1. Ag1 Ba2 O3 in Immm, orthorhombic: HSE net magnetic moment μ 0.00 μ_B/atom
2. Ca1 F6 Sn2 in P-1, triclinic: GGA-PBE net magnetic moment μ 0.00 μ_B/atom
3. CaCoPH in P4/nmm: r²SCAN (remark: the magnetic order is undecided) net magnetic moment μ 0.11 μ_B/atom
4. RbLiFeTe2 in I-4m2: r²SCAN net magnetic moment μ 0.00 μ_B/atom
5. ZrCl4 in Cmmm: r2SCAN+rVV10 net magnetic moment μ 0.00 μ_B/atom
6. CaBe2As2 in P-3m1: r²SCAN net magnetic moment μ 0.00 μ_B/atom
7. Ba3In(BO3)3 in R-3: r²SCAN net magnetic moment μ 0.00 μ_B/atom
8. MnV2O6 in C222: r²SCAN net magnetic moment μ 0.00 μ_B/atom
9. Li1 Pt2 S3 in P63mc, hexagonal: r2SCAN+rVV10 net magnetic moment μ 0.00 μ_B/atom
10. TaSb2 in C2/m: r²SCAN net magnetic moment μ 0.00 μ_B/atom
11. Cl5 In1 Sn2 in C2/m, monoclinic: r2SCAN+rVV10 net magnetic moment μ 0.00 μ_B/atom
12. Ba3 H2 I4 in P21/m, monoclinic: r2SCAN+rVV10 net magnetic moment μ 0.00 μ_B/atom